Computed values

| formula | space group | case | method | result |
|---|---|---|---|---|
| CuSbS3 | R-3, No. 148 | for T = 600 K | r2SCAN+rVV10 | force from third-order IFCs as % of that from second-order IFCs at classical thermal displacements 24; four-phonon share of heat-carrying phonon scattering in per cent 14; coherences' conductivity κ_C as a percentage of total lattice thermal conductivity 3 |
| Fe2P2O7 | P21/c, No. 14 | for T = 300 K | r2SCAN+U | force from third-order IFCs as % of that from second-order IFCs at classical thermal displacements 13 |
| BaGa2O4 | Cmc21, No. 36 | for T = 600 K | r2SCAN | force from third-order IFCs as % of that from second-order IFCs at classical thermal displacements 25; four-phonon share of heat-carrying phonon scattering in per cent 16; coherences' conductivity κ_C as a percentage of total lattice thermal conductivity 34 |
| SrZrSi2O7 | P21/c, No. 14 | for T = 600 K | r2SCAN | force from third-order IFCs as % of that from second-order IFCs at classical thermal displacements 19; four-phonon share of heat-carrying phonon scattering in per cent 16; coherences' conductivity κ_C as a percentage of total lattice thermal conductivity 35 |